CaAl2Si2-type BaCd2As2 in P-3m1, interstitial As, in the growth that favours it most by r2SCAN+rVV10 with HSE06 band edges (remark: further charges may be stable) → formation energy with the Fermi level at midgap 2.46 eV
Cs2CoI4 in Pnma by r2SCAN+U+rVV10 → C11 21.7 GPa, C12 8.1 GPa, C13 7.8 GPa, C22 22.4 GPa, C23 6.5 GPa, C33 19.3 GPa
F6 Hg1 Sr1 Zn1 in P-31c by r2SCAN → electron band mass 0.68 m0
Bi1 Cs2 Sb2 in Fmmm by r2SCAN shifted to the HSE06 gap + SOC → refractive index along the a axis at 589 nm 3.50, index of refraction for b-polarized light (589 nm) 2.45, RI at 589 nm (along c) 3.46